Task: estimate the DFT (r2SCAN) result for Pd6Ca2B (Fm-3m).
Answer: volume of the conventional unit cell 572.4 Å³ and number of formula units Z 4